crystal; space group; theory; result
SrAg4Sb2; R-3m; r2SCAN meta-GGA; electronic density of states N(EF) with SO coupling 0.12 per eV per atom
KSnHI₂; No. 11; rVV10; "shear modulus (VRH average) 7.56 GPa; Hill-averaged Young's modulus 19.04 GPa; Poisson's ratio νH in the Hill approximation 0.260"